1. 1T-NbTe2: r2SCAN+rVV10 formation energy -0.51 eV/atom
2. Li2ScBiS4 [No. 12]: GGA-PBEsol formation energy -1.28 eV/atom
3. PbAl2I8 [P2/c]: r2SCAN+rVV10 formation energy -0.75 eV/atom
4. Li2SrSnS4 [No. 121]: r2SCAN+rVV10 formation energy -1.44 eV/atom
5. K4BeN2 [R-3m]: HSE formation energy 0.07 eV/atom
6. HfCo3B2 [No. 191]: GGA-PBEsol formation energy -0.65 eV/atom
7. Al2SbP [R-3m]: GGA-PBEsol formation energy -0.16 eV/atom
8. Li5CuO4 [No. 2], spin-restricted: r²SCAN formation energy -1.71 eV/atom
9. Tl2I4O3 [No. 8], spin-restricted: r2SCAN+rVV10 formation energy -0.46 eV/atom
10. KCu3Te3 [No. 223]: r2SCAN+rVV10 formation energy -0.32 eV/atom
11. LaMnN2 [No. 5]: r²SCAN formation energy -1.11 eV/atom
12. TiVC2 [No. 123]: r²SCAN formation energy -0.80 eV/atom
13. ThGe2O6 [No. 162]: r²SCAN formation energy -2.61 eV/atom
14. La2Zn [No. 62]: r²SCAN formation energy -0.24 eV/atom
15. BaNb2O5 [No. 51]: r²SCAN formation energy -2.98 eV/atom
16. K2LiLuBi2 [No. 115]: r2SCAN+rVV10 formation energy -0.73 eV/atom
17. CsPd2Br5 [No. 15]: r2SCAN+rVV10 formation energy -0.77 eV/atom
18. Li2GeO3 [No. 36]: GGA-PBEsol formation energy -2.02 eV/atom
19. HfSTe, two-dimensional structure: SevenNet-l3i5 (machine-learned potential) (remark: doubtful: it includes the strain energy of another functional's geometry) formation energy -1.20 eV/atom
20. La3ScAs4 [No. 221]: GGA-PBEsol formation energy -1.40 eV/atom
21. Ti3Ta2Os5 [P4/mmm]: GGA-PBE formation energy -0.53 eV/atom
22. UMn3B2 [No. 191]: r²SCAN formation energy -0.30 eV/atom
23. PdH [R3m]: r²SCAN formation energy -0.06 eV/atom
24. K2O [Fd-3m]: HSE formation energy -0.74 eV/atom [measured: K2O (cubic, Fm-3m): formation enthalpy = -363 kJ/mol]
25. BaLa2O4 [No. 166]: r²SCAN formation energy -3.42 eV/atom
26. Ca3Cu2O4Cl2 [No. 139]: r²SCAN formation energy -2.23 eV/atom
27. TaW2 [P-3m1]: r²SCAN formation energy -0.09 eV/atom
28. LiAlSi [No. 216]: r²SCAN (remark: doubtful: it includes the strain energy of another functional's geometry) formation energy -0.25 eV/atom
29. GeNb2O6 [Cc]: r²SCAN formation energy -2.53 eV/atom
30. InB3N4 [No. 215]: GGA-PBEsol formation energy -0.34 eV/atom
31. Y2Mo2O7 [No. 227]: r²SCAN formation energy -2.90 eV/atom
32. K2AgVSe4 [No. 70]: GGA-PBE formation energy -0.84 eV/atom